## Sc3LuLi4C2O4 in R-3m, No. 166
DFT (r2SCAN) results
static dielectric constant: 42

## ZrNa2Li2S3Se in P1, No. 1
DFT (PBEsol) results
remark: doubtful: it relaxed to a cell whose proportions differ from the given one's by over 8%
static dielectric constant: 7

## Ba3HfZrTiO9 in P3m1
r²SCAN+D3(BJ)-ATM results
static dielectric constant: 68

## KCaN3H6 in P2_1/c, No. 14
DFT (r2SCAN) results
static dielectric constant: 9

## Cs2AuBi in Cmcm
DFT (PBEsol) results
remark: doubtful
static dielectric constant: 14

## ScRbTe2 in R-3m, No. 166, uniaxially strained by -0.5% along [1-100]
DFT (PBEsol) results
remark: doubtful
static dielectric constant: 16

## Rh2O3(II)-type indium oxide, +4.5% biaxial strain parallel to (001)
DFT (r2SCAN) results
remark: doubtful
static dielectric constant: 17

## ordered Cs0.75K0.25HO in P1, No. 1
DFT (r2SCAN) results
static dielectric constant: 11

## TlLi2SbO4 in I-42m, No. 121
DFT (PBEsol) results
static dielectric constant: 13

## AlGaSe5 in I-4
DFT (r2SCAN) results
static dielectric constant: 24

## cristobalite-like boron phosphate
r²SCAN+D3 results
static dielectric constant: 5

## Cs2PbCl2At2 in I4/mmm, -1% uniaxial strain along [110]
DFT (r2SCAN) results
static dielectric constant: 11

## CdC5ONH5Cl2 in C2/c, No. 15
r²SCAN and r²SCAN+rVV10 results
static dielectric constant: 6

## Mn4Mg3O7 in Immm, No. 71
r²SCAN+U and HSE06 results
static dielectric constant: 16

## Ca2Sn3O8 in C2/m
DFT (r2SCAN) results
static dielectric constant: 9

## La4SeS3F4 in Fmm2, No. 42
DFT (PBEsol) results
static dielectric constant: 19

## Al2CTe in Pna2_1, No. 33
DFT (r2SCAN) results
static dielectric constant: 13

## MoVZnO4 in C2/c, No. 15
r²SCAN+U and HSE06 results
static dielectric constant: 12

## InY3O6 in Cmc2_1, No. 36
DFT (r2SCAN) results
static dielectric constant: 16

## MnFe(BO3)2 in P-1
r²SCAN+U and HSE06 results
static dielectric constant: 12

## thallium dichromate (Tl2Cr2O7) in P-1, No. 2
DFT (r2SCAN) results
static dielectric constant: 14

## MgCdZnS3 in R3m, -1% uniaxial strain along [11-20]
DFT (PBEsol) results
static dielectric constant: 9

## GeRuS in Pmn21
DFT (r2SCAN) results
static dielectric constant: 28

## CaSb2SnO6 in R3, No. 146
DFT (r2SCAN) results
remark: doubtful
static dielectric constant: 8